{"compound": "Cu3VSe2Te2", "space_group": "R3m", "method": "PBEsol0", "calculated E_gap [eV]": 2.1}
{"compound": "rubidium potassium indium fluoride (Rb2KInF6)", "space_group": "P21/c, #14", "method": "r²SCAN", "calculated E_gap [eV]": 6.4}